* Cu2MgTiSe4 (I-42m): HSE theoretical smallest direct gap 1.76 eV, theoretical Eg (with SOC) 1.73 eV
* BaSnO3 (P6_3/mmc, No. 194): HSE theoretical smallest direct gap 3.61 eV; vs measured: BaSnO3 (cubic perovskite, Pm-3m): smallest direct gap 3.5 eV (approximate)
* Cs2Ni2W3O12 (P2_13, No. 198): r2SCAN+U theoretical smallest direct gap 4.47 eV
* CsRaLaMoO6 (F-43m, No. 216): HSE theoretical smallest direct gap 3.30 eV, mass density 7.03 g/cm³, energy relative to competing phases 114 meV atom⁻¹
* ZnScInSe4 (C2/c): r2SCAN+rVV10 theoretical smallest direct gap 1.50 eV
* C11H14AuCl4NOS (P-1, No. 2): HSE theoretical smallest direct gap 2.86 eV, theoretical Eg (with SOC) 2.90 eV, theoretical minimum vertical band gap in the presence of SOC 2.92 eV
* Sr8La3Ru3O21 (P1): HSE theoretical smallest direct gap 0.88 eV
* PaV(PO4)2 (P-3m1, No. 164): HSE theoretical smallest direct gap 2.14 eV
* KBrCl (C2/m, No. 12): r2SCAN+rVV10 theoretical smallest direct gap 2.68 eV
* Ba2AlSbTe5 (Pnma, No. 62): HSE theoretical smallest direct gap 2.04 eV
* Na2BaNp2O7 (I4/mmm): r²SCAN theoretical smallest direct gap 0.86 eV, theoretical Eg (with SOC) 0.34 eV
* Na6MnF12 (P-1, No. 2): HSE theoretical smallest direct gap 2.18 eV